First-principles data

La$_{20}$Al$_{20}$O$_{60}$ glass, point defect Pb$_{Al}$ by DFT-HSE06 (remark: this method missed its lab check; a learned potential made the glass) → standard deviation over sites of the vertical level above valence band (charge +1 to 0) 0.14 eV, standard deviation over sites of the vertical level above valence band (charge 0 to +1) 0.24 eV, standard deviation over sites of the vertical level above valence band (charge 0 to -1) 0.27 eV, standard deviation over sites of the vertical level above valence band (charge -1 to 0) 0.14 eV
23.5In$_{2}$O$_{3}$-35.8HfO$_{2}$-28.4ZnO-12.3SnO$_{2}$ glass (mol%) by r2SCAN+rVV10 (remark: a learned potential made the glass) → density 7.396 g/cm³, Young's modulus 109.257 GPa, mean coordination of the cations 5.498, mean bond length 2.097 Å, formation energy -2.364 eV/atom
SnIn$_{2}$ZnP$_{4}$ (space group I$\bar{4}$2m, no. 121) by DFT-r2SCAN → vibrational free energy (50 K) 39 meV/atom, vibrational free energy (100 K) 35 meV/atom, vibrational free energy (200 K) 18 meV/atom, vibrational free energy (298 K) -9 meV/atom, vibrational free energy (600 K) -133 meV/atom, vibrational free energy (1000 K) -355 meV/atom
Mg4Mn4SnSi2Ge (space group I4mm) by PBEsol+SOC → net magnetic moment 0.77 μB/atom
V$_{2}$Bi$_{4}$O$_{11}$ (space group P$\bar{1}$, no. 2), point defect Mo$_{V}$ by r2SCAN with HSE06 band edges (remark: further charges may be stable) → zero phonon line (hole capture at charge 0) 2.68 eV, relaxation energy (hole capture at charge 0) 0.69 eV, mean phonon energy (hole capture at charge 0) 77 meV, lower bound on the Huang Rhys factor (hole capture at charge 0) 9.0, classical barrier to nonradiative capture (hole capture at charge 0) 1.44 eV, emission peak if radiative (hole capture at charge 0) 1.99 eV
Sc9Al3O2 (space group P-3m1) by DFT-r2SCAN (remark: metallic, and in good metals electrons carry most of the heat) → bulk over shear modulus 1.58, longitudinal sound speed 7.09 km/s, transverse sound speed 4.15 km/s, mean sound speed 4.60 km/s, Debye temperature 520 K, minimum lattice thermal conductivity 1.2 W/(m K)
Zn$_{2}$PdTi (space group F$\bar{4}$3m, no. 216) by RPA@r2SCAN → formation energy -0.42 eV/atom
NiCuBi (space group P4/nmm) by DFT-r2SCAN → width of hyperbolic range 0.00 eV, mean interband ε2 from 800 to 2500 nm 32
In2Te5(I) (space group Cc) by r2SCAN and r2SCAN+rVV10 → highest polar longitudinal frequency 204 cm-1
LaYPtZn (space group Amm2) by DFT-r2SCAN → volume 24.5 Å³/atom
CoMgLa$_{4}$ (space group C2/c, no. 15) by DFT-r2SCAN → volume 30.9 Å³/atom
La$_{2}$PbBr$_{2}$ (space group P$\bar{3}$m1, no. 164) by r2SCAN+rVV10 → density 6.09 g/cm³, energy above competing phases 11 meV/atom, cohesive energy 4.52 eV/atom
SnAu$_{2}$Pd$_{3}$ (space group Cmmm, no. 65) by DFT-r2SCAN → states at the Fermi level 0.32 per eV per atom
LiYMg2S4 (space group P2/m) by DFT-r2SCAN → field gradient Vzz (Li) 0.016 ×10²¹ V/m², field gradient's asymmetry (Li) 0.25, quadrupole coupling size (Li) 0.015 MHz, highest NQR line (Li) 0.008 MHz, field gradient Vzz (Y) -3.15 ×10²¹ V/m², field gradient's asymmetry (Y) 0.10
C20H18 (space group C2) by r2SCAN+rVV10 → electron mass (along b) 2.3 m_e, electron mass (at 10° from a) 6.6 m_e, electron mass (at 10° from the normal to the ab plane) 8.9 m_e
B20 RuGe (space group P2$_{1}$3, no. 198) by DFT-r2SCAN → mean linear thermal expansion (100 K) 4.3 ppm/K, mean linear thermal expansion (200 K) 6.4 ppm/K, mean linear thermal expansion (300 K) 6.9 ppm/K, mean linear thermal expansion (400 K) 7.2 ppm/K, mean linear thermal expansion (500 K) 7.3 ppm/K, mean linear thermal expansion (700 K) 7.4 ppm/K